Calculated properties

r2SCAN meta-GGA gives Ni₂CuAl₄ [I4/mmm, No. 139] a unit cell volume of 186.5 Å³ and a number of formula units Z of 2.

HSE06 hybrid DFT gives SnGe₁₂Si₄ [Fd-3m, No. 227] a unit cell volume (Z = 8) of 3559 Å³.